Formula & Space group & Case & Method & Remark & Result \\
\hline
PrCoAl$_4$ & Pmma & electron transport & r²SCAN with spin–orbit coupling & The undoped crystal's own electrons and holes change the coefficient by 10 μV/K or more up to 10²¹ per cm³ at 300 K, up to 10²¹ at 600 K and up to 10²¹ at 900 K, and the second set's often at heavier doping and lower temperature too. Those values hang on the overlap, and on giving electrons and holes the same relaxation time. In the DFT code and without spin-orbit coupling, HSE06 gives these bands no gap & S at carrier concentration 1e+18 cm⁻³ and T = 600 K -10 μV/K; S at carrier concentration 1e+19 cm⁻³ and T = 600 K -10 μV/K; S at carrier concentration 1e+20 cm⁻³ and T = 600 K -12 μV/K; S at carrier concentration 1e+21 cm⁻³ and T = 600 K -25 μV/K \\
BiCuO$_2$ & P2$_1$/m & electron transport & HSE06 with spin–orbit coupling & - & S at carrier concentration 1e+18 cm⁻³ and T = 600 K -496 μV/K; S at carrier concentration 1e+19 cm⁻³ and T = 600 K -300 μV/K; S at carrier concentration 1e+20 cm⁻³ and T = 600 K -127 μV/K \\
La6MoO12 & R-3 & electrons & HSE06 with spin–orbit coupling & The electrons are so heavy that they may hop rather than move in bands, which the calculation assumes & S at carrier concentration 1e+18 cm⁻³ and T = 600 K -780 μV/K; S at carrier concentration 1e+19 cm⁻³ and T = 600 K -582 μV/K; S at carrier concentration 1e+20 cm⁻³ and T = 600 K -383 μV/K; S at carrier concentration 1e+21 cm⁻³ and T = 600 K -179 μV/K \\
LaPdP & P6$_3$/mmc & hole transport & r²SCAN with spin–orbit coupling & The undoped crystal's own electrons and holes change the coefficient by 10 μV/K or more up to 10²⁰ per cm³ at 300 K, up to 10²¹ at 600 K and up to 10²¹ at 900 K, and the second set's often at heavier doping and lower temperature too. Those values, of which some even have their sign reversed, hang on the overlap, and on giving electrons and holes the same relaxation time. r2SCAN can close a real gap. HSE06 gives these bands no gap & S at carrier concentration 1e+20 cm⁻³ and T = 600 K -5 μV/K; S at carrier concentration 1e+21 cm⁻³ and T = 600 K 17 μV/K \\
tetragonal yttrium pyrogermanate & - & hole transport & r²SCAN with spin–orbit coupling & The holes are so heavy that they may hop rather than move in bands, which the calculation assumes & S at carrier concentration 1e+18 cm⁻³ and T = 600 K 851 μV/K; S at carrier concentration 1e+19 cm⁻³ and T = 600 K 653 μV/K; S at carrier concentration 1e+20 cm⁻³ and T = 600 K 454 μV/K; S at carrier concentration 1e+21 cm⁻³ and T = 600 K 257 μV/K \\
LiBeP & P4/nmm & holes & r²SCAN with spin–orbit coupling & - & S at carrier concentration 1e+18 cm⁻³ and T = 600 K 648 μV/K; S at carrier concentration 1e+19 cm⁻³ and T = 600 K 450 μV/K; S at carrier concentration 1e+20 cm⁻³ and T = 600 K 254 μV/K; S at carrier concentration 1e+21 cm⁻³ and T = 600 K 88 μV/K \\
CuInZrSeS$_2$ & Cmcm & electron transport & HSE06 with spin–orbit coupling & - & S at carrier concentration 1e+18 cm⁻³ and T = 600 K -704 μV/K; S at carrier concentration 1e+19 cm⁻³ and T = 600 K -506 μV/K; S at carrier concentration 1e+20 cm⁻³ and T = 600 K -308 μV/K; S at carrier concentration 1e+21 cm⁻³ and T = 600 K -117 μV/K \\
CsC$_4$O$_3$N$_2$H$_4$I & P$\bar{1}$ & hole transport & HSE06 with spin–orbit coupling & - & S at carrier concentration 1e+18 cm⁻³ and T = 600 K 727 μV/K; S at carrier concentration 1e+19 cm⁻³ and T = 600 K 529 μV/K; S at carrier concentration 1e+20 cm⁻³ and T = 600 K 330 μV/K; S at carrier concentration 1e+21 cm⁻³ and T = 600 K 127 μV/K \\
BiGaO$_3$ & R3c & hole transport & HSE06 with spin–orbit coupling & - & S at carrier concentration 1e+18 cm⁻³ and T = 600 K 817 μV/K; S at carrier concentration 1e+19 cm⁻³ and T = 600 K 618 μV/K; S at carrier concentration 1e+20 cm⁻³ and T = 600 K 421 μV/K; S at carrier concentration 1e+21 cm⁻³ and T = 600 K 227 μV/K \\
Al$_7$BN$_8$ & Cm & hole transport & HSE06 with spin–orbit coupling & - & S at carrier concentration 1e+18 cm⁻³ and T = 600 K 692 μV/K; S at carrier concentration 1e+19 cm⁻³ and T = 600 K 495 μV/K; S at carrier concentration 1e+20 cm⁻³ and T = 600 K 305 μV/K; S at carrier concentration 1e+21 cm⁻³ and T = 600 K 161 μV/K \\
anti-Ruddlesden-Popper Sr4P2O & I4/mmm & holes & r²SCAN with spin–orbit coupling & - & S at carrier concentration 1e+18 cm⁻³ and T = 600 K 701 μV/K; S at carrier concentration 1e+19 cm⁻³ and T = 600 K 503 μV/K; S at carrier concentration 1e+20 cm⁻³ and T = 600 K 310 μV/K; S at carrier concentration 1e+21 cm⁻³ and T = 600 K 138 μV/K \\
MgZr$_4$O$_9$ & C2/m & electron transport & HSE06 with spin–orbit coupling & - & S at carrier concentration 1e+18 cm⁻³ and T = 600 K -668 μV/K; S at carrier concentration 1e+19 cm⁻³ and T = 600 K -469 μV/K; S at carrier concentration 1e+20 cm⁻³ and T = 600 K -272 μV/K; S at carrier concentration 1e+21 cm⁻³ and T = 600 K -77 μV/K \\
CdZnSe$_2$ & I$\bar{4}$2d & electron transport & r²SCAN with spin–orbit coupling & - & S at carrier concentration 1e+18 cm⁻³ and T = 600 K -308 μV/K; S at carrier concentration 1e+19 cm⁻³ and T = 600 K -135 μV/K; S at carrier concentration 1e+20 cm⁻³ and T = 600 K -42 μV/K \\
Na$_2$C$_6$O$_4$Br$_2$·4H$_2$O & P$\bar{1}$ & hole transport & r²SCAN with spin–orbit coupling & - & S at carrier concentration 1e+18 cm⁻³ and T = 600 K 723 μV/K; S at carrier concentration 1e+19 cm⁻³ and T = 600 K 525 μV/K; S at carrier concentration 1e+20 cm⁻³ and T = 600 K 325 μV/K; S at carrier concentration 1e+21 cm⁻³ and T = 600 K 119 μV/K \\
indium disilicate & Fd$\bar{3}$m & hole transport & HSE06 with spin–orbit coupling & - & S at carrier concentration 1e+18 cm⁻³ and T = 600 K 828 μV/K; S at carrier concentration 1e+19 cm⁻³ and T = 600 K 630 μV/K; S at carrier concentration 1e+20 cm⁻³ and T = 600 K 432 μV/K; S at carrier concentration 1e+21 cm⁻³ and T = 600 K 233 μV/K \\
BaNb$_2$O$_3$(PO$_4$)$_2$ & R$\bar{3}$m & electron transport & r²SCAN with spin–orbit coupling & - & S at carrier concentration 1e+18 cm⁻³ and T = 600 K -704 μV/K; S at carrier concentration 1e+19 cm⁻³ and T = 600 K -506 μV/K; S at carrier concentration 1e+20 cm⁻³ and T = 600 K -321 μV/K; S at carrier concentration 1e+21 cm⁻³ and T = 600 K -183 μV/K \\